DFT results

Formula; Symmetry; System; Functional; Remark; Result
Zn6Ga5Al intermetallic; C2/m, no. 12; -; DFT (r2SCAN); -; "second-order elastic constant C44 47.2 GPa; second-order elastic constant C55 46.1 GPa; second-order elastic constant C66 11.9 GPa; second-order elastic constant C15 11.6 GPa; second-order elastic constant C25 -10.7 GPa; second-order elastic constant C35 2.1 GPa"
SrCoPd intermetallic; C2/m, no. 12; -; DFT (r2SCAN); -; "max. atomic moment 2.11 μB; Fermi-level spin polarization magnitude 49 %"
Y4GePS2; P2/m, no. 10; -; DFT (r2SCAN); -; resistivity–mean free path product along the worst axis 26.6 ×10⁻¹⁶ Ω m²
α-Al2O3; R-3c; vacancy of Al next to interstitial H; PBE0; the host may rearrange around v_Al–H_i(+1); ε(+/0) − Ev 1.46 eV
LaIn6Sn; Cmmm; -; DFT (r2SCAN); -; g(EF) 0.51 per eV per atom
BSe; -; sheet, two layers, turned 180°, Se over a hollow; N12-SX; -; electron affinity χ 2.51 eV
BiAlOsO6; P312; -; DFT (r2SCAN); -; "zz component of the Bi electric-field-gradient tensor in its principal axis system -13.8 ×10²¹ V/m²; (Vxx − Vyy)/Vzz at the Bi site 0.57; Bi NQCC (absolute value) 141 MHz; highest pure quadrupole resonance frequency of bismuth 22.9 MHz; zz component of the Al electric-field-gradient tensor in its principal axis system 0.20 ×10²¹ V/m²; (Vxx − Vyy)/Vzz at the Al site 0.77"
hafnium gallium nitride Hf8Ga4N; P4/mmm, no. 123; (112) facet; DFT (r2SCAN); -; surface formation energy 1.85 J m⁻²
BN; F-43m; Cl migration by the interstitial mechanism, zinc-blende, charge +1; DFT (r2SCAN); -; migration barrier for 3D percolation 2.88 eV
barium monosilicide; Cmcm, no. 63; -; DFT (r2SCAN); -; "nearest-neighbour spacing d(Si–Si) 2.45 angstrom; minimum barium–silicon bond distance d_min 3.40 angstrom"
calcium platinum nitride Ca8PtN4; F-43m, no. 216; at T = 300 K; DFT (r2SCAN); -; "median free path ℓ of the phonons that carry heat 3.9 nm; median heat-carrier speed 1.7 km s⁻¹; median relaxation time of heat-carrying phonons 1.9 ps"
TiTa2Nb2C4; Cm; -; DFT (r2SCAN); -; average volume per atom 12.2 Å³ per atom
lanthanum rhodium iridium selenide La4RhIrSe2; P2/m, no. 10; -; r²SCAN+rVV10; -; "electron occupation of the 5d subshell per lanthanum atom 1.9; band center ε_5d − EF of occupied La states -2.80 eV; electron occupation of the 4f subshell per lanthanum atom 0.2; band center ε_4f − EF of occupied La states -2.27 eV; electron occupation of the 4d subshell per rhodium atom 8.4; band center ε_4d − EF of occupied Rh states -2.35 eV"
GeAt4O12; P-1, no. 2; N_O, crystallographic site 2i, (x, y, z) = (0.19, 0.04, 0.19); r²SCAN with HSE06 band edges; further charges may be stable; "ZPL position for electron capture by a center of charge 0 2.11 eV; relaxation energy for electron capture in charge state 0 1.13 eV; mean energy of the phonons coupled to electron capture by a center of charge 0 47 meV; lower limit on the Huang–Rhys factor for electron capture by a center of charge 0 24.0; configuration-coordinate crossing-point barrier for electron capture by the 0 charge state 0.21 eV; luminescence band maximum for radiative capture of an electron by the defect with charge 0 0.98 eV"
vanadium manganese boride V2MnB2; P4/mbm, no. 127; -; DFT (r2SCAN); -; resistivity–mean free path product along the worst axis 11.2 ×10⁻¹⁶ Ω m²
Si3Se4; Pbam, no. 55; uniaxial [010] strain of +1.6%; DFT-LDA; doubtful: it relaxed to a cell whose proportions differ from the given one's by over 8%; lowest optical-branch frequency at the BZ center (negative for an imaginary mode) 44.74 cm⁻¹
manganese gold germanide Mn2AuGe; P4/mmm, no. 123; -; AM05; -; lowest optical-branch frequency at the BZ center (negative for an imaginary mode) 108.5 cm⁻¹
AgInW2O8; P2/c; N on O's site, site 4g at 0.38 0.12 0.9, in the growth that favours it most; r²SCAN with HSE06 band edges; -; formation energy with the Fermi level at midgap 3.53 eV
Y2Ni2Au intermetallic; Cmmm, no. 65; (110) facet, outermost layer Y, subsurface Ni; DFT (r2SCAN); -; average surface stress (fxx + fyy)/2 (positive in tension) 1.3 N/m
Ag2GaBSe4; I-4; B vacancy; hybrid DFT (HSE06); -; "ε(−/2−) − Ev 0.82 eV; Ec − ε(−/2−) 1.11 eV; ε(2−/3−) − Ev 1.22 eV; Ec − ε(2−/3−) 0.71 eV"
Ba(NH3)2(BH4)2; Pnc2, no. 30; -; r²SCAN+rVV10; -; "avg. Bader charge (Ba) 1.62 e; avg. Bader charge (B) 1.77 e; avg. Bader charge (N) -1.19 e; avg. Bader charge (H) -0.20 e"
In2BP3O12; P6_3/m, no. 176; structure from r2SCAN relaxation; LC-ωPBE; -; theoretical bandgap energy 11.95 eV
strontium tungsten nitride Sr2WN3; P-1, no. 2; free holes; r²SCAN with spin–orbit coupling; The undoped crystal's own electrons and holes change the coefficient by 10 μV/K or more up to 10¹⁹ per cm³ at 900 K, and the second set's often at heavier doping and lower temperature too. Those values, of which some even have their sign reversed, hang on the gap, and on giving electrons and holes the same relaxation time. r2SCAN usually makes a gap too narrow. HSE06 gives these bands a gap of 1.71 eV; "thermopower S with 1e+18 carriers/cm³ at 900 K -226 μV/K; thermopower S with 1e+19 carriers/cm³ at 900 K 548 μV/K; thermopower S with 1e+20 carriers/cm³ at 900 K 383 μV/K; thermopower S with 1e+21 carriers/cm³ at 900 K 179 μV/K"
SiB3(100) covered by OsSb2(010); -; -; r²SCAN+rVV10 with HSE06 band edges; -; "Ev(film) - Ev(substrate) 0.42 eV; Ec(film) - Ec(substrate) -0.88 eV"